{"formula": "Cs3CoS3", "sg": "C2/c", "xc": "DFT (r2SCAN)", "unit-cell volume (Z = 4) [Å³]": 1030}
{"formula": "SrCdP", "sg": "#187", "xc": "PET-OMat-S (machine-learned potential)", "cell volume V (3 atoms) [Å³]": 78.44}
{"formula": "Sc2Cu2Zn", "sg": "P4/mbm", "xc": "DFT-PBEsol", "conventional cell volume [Å³]": 164.5, "number of atoms in the cell": 10, "volume per atom [Å³]": 16.45}
{"formula": "TiGaAl₂", "sg": "#139", "xc": "optB88-vdW", "cell volume V [Å³]": 128.6, "number of formula units Z": 2}
{"formula": "La₂FeRhSi₄", "sg": "#6", "xc": "DFT-PBEsol", "volume of the unit cell [Å³]": 143.9, "number of formula units Z": 1}
{"formula": "MoGa₂", "sg": "#180", "xc": "DFT (r2SCAN)", "cell volume [Å³]": 136.6, "number of formula units Z": 3}
{"formula": "ordered In₀.₅Sc₀.₅BN₂", "sg": "#121", "xc": "DFT (r2SCAN)", "unit cell volume [Å³]": 156.2, "number of atoms in the cell": 16, "volume per atom [Å³]": 9.761}
{"formula": "hexagonal perovskite Ba₅Ta₄O₁₅", "xc": "DFT (r2SCAN)", "cell volume [Å³]": 345.1, "number of atoms in the cell": 24}